Task: estimate the r2SCAN+rVV10 result for C13H11Cl2CuN3OS [P-1, triclinic].
Answer: volume 11.1 Å³/atom

Q: What does r2SCAN+rVV10 give for C13H15ClMoO3 [P-1, triclinic]?
A: The volume is 10.2 Å³/atom.